DFT results

## SnS (Ama2)
r2SCAN+rVV10 results
cell volume: 195.3 Å³
number of atoms in the cell: 8
volume per atom: 24.41 Å³

## AlW3Nb2 (R-3m, No. 166)
DFT-PBEsol results
cell volume (hexagonal axes, Z = 3): 299.4 Å³